Simulation summary

r2SCAN+rVV10 predicts that monoclinic C₂H₂KN₉ [P2₁/c, no. 14] has an elastic modulus c44 of 7.6 GPa, an elastic modulus c55 of 2.8 GPa, an elastic modulus c66 of 6.2 GPa, an elastic modulus c15 of -2.4 GPa, an elastic modulus c25 of 0.3 GPa and an elastic modulus c35 of 2.4 GPa. r2SCAN meta-GGA predicts that Ti2V2C3 [C2/m] has an elastic modulus c44 of 141 GPa, an elastic modulus c55 of 107 GPa, an elastic modulus c66 of 142 GPa, an elastic modulus c15 of -1.0 GPa, an elastic modulus c25 of -17.5 GPa and an elastic modulus c35 of -17.1 GPa. r2SCAN meta-GGA gives monoclinic Ni₈SiAs₂ [C2/m, no. 12] an elastic modulus c46 of 9.7 GPa. r2SCAN meta-GGA gives Cu3RhF9 [Cc] an elastic modulus c11 of 131 GPa, an elastic modulus c12 of 22.7 GPa, an elastic modulus c13 of 42.4 GPa, an elastic modulus c22 of 38.7 GPa, an elastic modulus c23 of 20.0 GPa and an elastic modulus c33 of 72.9 GPa. r2SCAN+rVV10 gives Ag2SiSe3 [Cc] an elastic modulus c44 of 29.5 GPa, an elastic modulus c55 of 9.5 GPa, an elastic modulus c66 of 14.3 GPa, an elastic modulus c15 of 4.4 GPa, an elastic modulus c25 of -1.9 GPa and an elastic modulus c35 of 3.6 GPa. r2SCAN meta-GGA gives Mn5Si3-type Mo₅Si₃ an elastic modulus c11 of 439 GPa, an elastic modulus c12 of 174 GPa, an elastic modulus c13 of 149 GPa, an elastic modulus c33 of 436 GPa and an elastic modulus c44 of 109 GPa. r2SCAN meta-GGA gives hexagonal YCo(CN)₆ [P6₃/mmc, no. 194] an elastic modulus c11 of 61.4 GPa, an elastic modulus c12 of 47.2 GPa, an elastic modulus c13 of 54.9 GPa, an elastic modulus c33 of 78.5 GPa and an elastic modulus c44 of 40.8 GPa. r2SCAN meta-GGA predicts that monoclinic Gd₂GeO₅ [P2₁/c, no. 14] has an elastic modulus c46 of -20.7 GPa. r2SCAN meta-GGA predicts that La2In3Si2 [C2/m] has an elastic modulus c11 of 123 GPa, an elastic modulus c12 of 41.5 GPa, an elastic modulus c13 of 30.5 GPa, an elastic modulus c22 of 110 GPa, an elastic modulus c23 of 43.2 GPa and an elastic modulus c33 of 105 GPa. r2SCAN meta-GGA predicts that hexagonal CaRh₆Ge₄ [P6̄m2, no. 187] has an elastic modulus c11 of 282 GPa, an elastic modulus c12 of 131 GPa, an elastic modulus c13 of 145 GPa, an elastic modulus c33 of 254 GPa and an elastic modulus c44 of 92.9 GPa. r2SCAN+rVV10 predicts that monoclinic BaGaSb₃ [Cc, no. 9] has an elastic modulus c11 of 34.5 GPa, an elastic modulus c12 of 28.4 GPa, an elastic modulus c13 of 28.0 GPa, an elastic modulus c22 of 46.0 GPa, an elastic modulus c23 of 18.1 GPa and an elastic modulus c33 of 68.7 GPa. r2SCAN+rVV10 gives triclinic NiS₂F₂ [P1̄, no. 2] an elastic modulus c24 of 13.7 GPa, an elastic modulus c25 of -0.8 GPa, an elastic modulus c26 of 1.9 GPa, an elastic modulus c34 of 2.9 GPa, an elastic modulus c35 of 0.7 GPa and an elastic modulus c36 of -1.5 GPa. r2SCAN meta-GGA gives MoRh3Zn2 [P4/mmm] an elastic modulus c11 of 362 GPa, an elastic modulus c12 of 128 GPa, an elastic modulus c13 of 193 GPa, an elastic modulus c33 of 254 GPa, an elastic modulus c44 of 138 GPa and an elastic modulus c66 of 98.3 GPa. r2SCAN meta-GGA predicts that orthorhombic LaMg₅Cu₂ [Immm, no. 71] has an elastic modulus c44 of 18.1 GPa, an elastic modulus c55 of 33.1 GPa and an elastic modulus c66 of 44.0 GPa. r2SCAN meta-GGA gives Sr2Au2In [C2/c] an elastic modulus c46 of 2.4 GPa. r2SCAN meta-GGA predicts that orthorhombic Ba₂Al₃Si [Pmm2, no. 25] has an elastic modulus c11 of 99.4 GPa, an elastic modulus c12 of 18.9 GPa, an elastic modulus c13 of 26.9 GPa, an elastic modulus c22 of 74.6 GPa, an elastic modulus c23 of 16.0 GPa and an elastic modulus c33 of 109 GPa. r2SCAN+rVV10 predicts that Ba2PdCu [R3m] has an elastic modulus c11 of 47.7 GPa, an elastic modulus c12 of 21.2 GPa, an elastic modulus c13 of 6.9 GPa, an elastic modulus c33 of 25.8 GPa, an elastic modulus c44 of 2.2 GPa and an elastic modulus c14 of 1.1 GPa. r2SCAN meta-GGA predicts that CuMnAsS4 [Imma] has an elastic modulus c11 of 138 GPa, an elastic modulus c12 of 41.7 GPa, an elastic modulus c13 of 65.4 GPa, an elastic modulus c22 of 130 GPa, an elastic modulus c23 of 60.8 GPa and an elastic modulus c33 of 123 GPa. r2SCAN+rVV10 predicts that Ba2YInTe5 [Cmc21] has an elastic modulus c11 of 69.9 GPa, an elastic modulus c12 of 18.2 GPa, an elastic modulus c13 of 26.9 GPa, an elastic modulus c22 of 46.3 GPa, an elastic modulus c23 of 22.3 GPa and an elastic modulus c33 of 48.3 GPa. r2SCAN meta-GGA gives scheelite-type BaMoO₄ [I4₁/a, no. 88] an elastic modulus c11 of 97.7 GPa, an elastic modulus c12 of 56.3 GPa, an elastic modulus c13 of 45.0 GPa, an elastic modulus c33 of 86.0 GPa, an elastic modulus c44 of 28.6 GPa and an elastic modulus c66 of 34.0 GPa. r2SCAN meta-GGA gives monoclinic Y₂RuGe₂ [C2/m, no. 12] an elastic modulus c11 of 165 GPa, an elastic modulus c12 of 73.6 GPa, an elastic modulus c13 of 53.1 GPa, an elastic modulus c22 of 183 GPa, an elastic modulus c23 of 71.3 GPa and an elastic modulus c33 of 194 GPa. r2SCAN+U predicts that Mn3Ta2O8 [I41/a] has an elastic modulus c11 of 186 GPa, an elastic modulus c12 of 115 GPa, an elastic modulus c13 of 98.9 GPa, an elastic modulus c33 of 235 GPa, an elastic modulus c44 of 45.0 GPa and an elastic modulus c66 of 55.2 GPa. r2SCAN+rVV10 gives SrLaCuTe3 [Cmcm] (remark: elastically unstable) an elastic modulus c44 of -0.5 GPa, an elastic modulus c55 of 23.1 GPa and an elastic modulus c66 of 29.3 GPa. r2SCAN+U and PBEsol+U gives orthorhombic Co₂Mn₃O₈ [Pmn2₁, no. 31] an elastic modulus c44 of 32.4 GPa, an elastic modulus c55 of 48.5 GPa and an elastic modulus c66 of 109 GPa. r2SCAN meta-GGA predicts that Y3SbO7 [P-1] has an elastic modulus c11 of 296 GPa, an elastic modulus c12 of 109 GPa, an elastic modulus c13 of 114 GPa, an elastic modulus c22 of 251 GPa, an elastic modulus c23 of 97.4 GPa and an elastic modulus c33 of 287 GPa. r2SCAN meta-GGA predicts that monoclinic Ba₃Ir₂Sn₄ [C2/m, no. 12] has an elastic modulus c44 of 19.9 GPa, an elastic modulus c55 of 12.9 GPa, an elastic modulus c66 of 22.4 GPa, an elastic modulus c15 of 7.0 GPa, an elastic modulus c25 of 2.7 GPa and an elastic modulus c35 of 0.7 GPa. r2SCAN+rVV10 predicts that monoclinic MgZnTe₂ [Cm, no. 8] has an elastic modulus c44 of 15.4 GPa, an elastic modulus c55 of 19.2 GPa, an elastic modulus c66 of 14.7 GPa, an elastic modulus c15 of 6.3 GPa, an elastic modulus c25 of -2.6 GPa and an elastic modulus c35 of -1.3 GPa. r2SCAN meta-GGA gives tetragonal SrPr₂Sc₂O₇ [I4/mmm, no. 139] an elastic modulus c11 of 264 GPa, an elastic modulus c12 of 75.3 GPa, an elastic modulus c13 of 105 GPa, an elastic modulus c33 of 267 GPa, an elastic modulus c44 of 65.7 GPa and an elastic modulus c66 of 71.9 GPa. r2SCAN meta-GGA predicts that monoclinic CaWB₃ [P2₁/m, no. 11] has an elastic modulus c11 of 384 GPa, an elastic modulus c12 of 48.3 GPa, an elastic modulus c13 of 106 GPa, an elastic modulus c22 of 475 GPa, an elastic modulus c23 of 93.1 GPa and an elastic modulus c33 of 369 GPa. r2SCAN meta-GGA predicts that monoclinic SrLa₂RhO₆ [P2₁/c, no. 14] has an elastic modulus c46 of 10.3 GPa. r2SCAN meta-GGA predicts that NbVSb4 [Cm] has an elastic modulus c11 of 216 GPa, an elastic modulus c12 of 45.7 GPa, an elastic modulus c13 of 27.7 GPa, an elastic modulus c22 of 138 GPa, an elastic modulus c23 of 51.1 GPa and an elastic modulus c33 of 174 GPa. r2SCAN+rVV10 and r2SCAN predicts that Ga2AlAsSe3 [Cm] has an elastic modulus c11 of 96.8 GPa, an elastic modulus c12 of 13.0 GPa, an elastic modulus c13 of 21.7 GPa, an elastic modulus c22 of 112 GPa, an elastic modulus c23 of 28.9 GPa and an elastic modulus c33 of 89.7 GPa.